Simulation summary

Q: What does r2SCAN give for SrZn2MgGa (I4mm)?
A: The crystal density is 4.678 g/cm^3, the ⟨d_NN⟩ is 2.763 Å, the lattice parameter a is 4.491 Å, the unit cell dimension c is 11.00 Å and the average distance from the Mg site to its 5 nearest neighbors is 2.720 Å.

Q: What does r2SCAN give for Ca5Al9 (R-3m)?
A: The crystal density is 2.34 g/cm^3, the energy relative to competing phases is 11 meV atom⁻¹, the crystal binding energy relative to isolated atoms is 3.39 eV per atom and the N(E_F) is 0.45 per eV per atom.

Task: estimate the r2SCAN result for TiNbAlC (P-6m2).
Answer: crystal density 5.248 g/cm^3, ⟨d_NN⟩ 2.328 Å, lattice parameter a 3.079 Å and unit cell dimension c 27.72 Å

Q: What does r2SCAN give for RbSr2AsI2 (P-3m1)?
A: The crystal density is 4.10 g/cm^3, the energy relative to competing phases is 19 meV atom⁻¹ and the crystal binding energy relative to isolated atoms is 3.31 eV per atom.

Task: estimate the r2SCAN+rVV10 result for amorphous GeSiTeSe (atomic ratio Ge:Si:Te:Se = 27:24:23:26) (remark: a learned potential made the glass).
Answer: volumetric mass density 4.37 g/cm^3

Q: What does r2SCAN give for Fe3NS2 (C2)?
A: The crystal density is 4.39 g/cm^3, the crystal binding energy relative to isolated atoms is 4.47 eV per atom and the N(E_F) is 0.245 per eV per atom.

Task: estimate the r2SCAN result for FeCoB glass (atomic ratio Fe:Co:B = 73:16:11) (remark: a learned potential made the glass).
Answer: volumetric mass density 7.66 g/cm^3

Task: estimate the PBEsol result for In3GaTeSeS2 (Pm) (2 + 2 superlattice).
Answer: crystal density 5.662 g/cm^3, ⟨d_NN⟩ 2.532 Å, lattice parameter a 4.618 Å, unit-cell edge length b 4.045 Å, unit cell dimension c 21.51 Å and cell angle beta (conventional cell) 90.34 deg

Q: What does r2SCAN give for V6GaC4 (Cmcm)?
A: The crystal density is 6.16 g/cm^3, the energy relative to competing phases is 50 meV atom⁻¹, the crystal binding energy relative to isolated atoms is 6.15 eV per atom and the N(E_F) is 0.51 per eV per atom.

Q: What does r2SCAN give for Ba8Sr2Mg (C2/m)?
A: The crystal density is 3.26 g/cm^3.

Q: What does r2SCAN give for CoTi2WN5 (Cmc2_1)?
A: The crystal density is 6.99 g/cm^3 and the crystal binding energy relative to isolated atoms is 6.03 eV per atom.

Q: What does r2SCAN give for CoAl2Si2 (C2/m)?
A: The crystal density is 4.03 g/cm^3, the energy relative to competing phases is 75 meV atom⁻¹, the crystal binding energy relative to isolated atoms is 4.46 eV per atom and the N(E_F) is 0.26 per eV per atom.

Task: estimate the r2SCAN result for Ca12MgZn5 (Immm).
Answer: crystal density 2.40 g/cm^3, energy relative to competing phases 14 meV atom⁻¹, crystal binding energy relative to isolated atoms 2.04 eV per atom and N(E_F) 0.98 per eV per atom

Task: estimate the r2SCAN result for Sr5V3O12I (P6_3/m).
Answer: crystal density 4.31 g/cm^3, energy relative to competing phases 8 meV atom⁻¹ and crystal binding energy relative to isolated atoms 5.83 eV per atom

Q: What does r2SCAN+rVV10 give for amorphous SiSbSe (atomic ratio Si:Sb:Se = 20:6:74) (remark: a learned potential made the glass)?
A: The mass per unit volume is 3.783 g/cm^3, the Young's modulus is 11.638 GPa, the mean number of nearest neighbours is 2.480, the avg. bond length is 2.360 Å and the formation energy is -0.253 eV per atom.

Task: estimate the r2SCAN+rVV10 result for amorphous Si–O–N (38.7 at.% Si, 29.4 at.% O and 31.9 at.% N) (remark: a learned potential made the glass).
Answer: volumetric mass density 2.75 g/cm^3